Compound; Space group; Method; Result
Sr4CeTh3P8; R-3m; r2SCAN+SOC; "valence-band spin-splitting energy 0.00 meV; valence-band linear Rashba/Dresselhaus spin-splitting coefficient 0.00 eV Å; conduction band spin-splitting energy 0.00 meV; CB spin-splitting coefficient α 0.00 eV Å"
Ba(SCN)₂; #15; r2SCAN+SOC; "valence-band spin-splitting energy 0.00 meV; valence-band linear Rashba/Dresselhaus spin-splitting coefficient 0.00 eV Å; conduction band spin-splitting energy 0.00 meV; CB spin-splitting coefficient α 0.00 eV Å"
behoite (Be(OH)₂); -; r2SCAN+SOC; "valence-band spin-splitting energy 0.00 meV; conduction band spin-splitting energy 0.00 meV"
Ba₃Al₃N₅; #2; r2SCAN+SOC; "valence-band spin-splitting energy 0.00 meV; valence-band linear Rashba/Dresselhaus spin-splitting coefficient 0.00 eV Å; conduction band spin-splitting energy 0.00 meV; CB spin-splitting coefficient α 0.00 eV Å"
LiBiS₂; #166; r2SCAN+SOC; "valence-band spin-splitting energy 0.00 meV; valence-band linear Rashba/Dresselhaus spin-splitting coefficient 0.00 eV Å; conduction band spin-splitting energy 0.00 meV; CB spin-splitting coefficient α 0.00 eV Å"
C₁₄H₄N₄F₆; #2; r2SCAN+SOC; "valence-band spin-splitting energy 0.00 meV; valence-band linear Rashba/Dresselhaus spin-splitting coefficient 0.00 eV Å; conduction band spin-splitting energy 0.00 meV; CB spin-splitting coefficient α 0.00 eV Å"
AgAu₃S₂; #166; r2SCAN+SOC; "valence-band spin-splitting energy 0.00 meV; valence-band linear Rashba/Dresselhaus spin-splitting coefficient 0.00 eV Å; conduction band spin-splitting energy 0.00 meV; CB spin-splitting coefficient α 0.00 eV Å"
orthorhombic BaCl₂; -; r2SCAN+SOC; "valence-band spin-splitting energy 0.00 meV; valence-band linear Rashba/Dresselhaus spin-splitting coefficient 0.00 eV Å; conduction band spin-splitting energy 0.00 meV; CB spin-splitting coefficient α 0.00 eV Å"